At the DFT (PBEsol) level, HfZrCu4 (F-43m) shows a calculated band gap of 0.00 eV.